Simulation summary

La₂₃CmCu₂₃AuBi₃₂ (#1) by r2SCAN+rVV10 (remark: the magnetic order is undecided) -> largest atomic moment 6.85 μB, magnetisation 0.04 T, lead of parallel spins over the best other order 0.0 meV per magnetic atom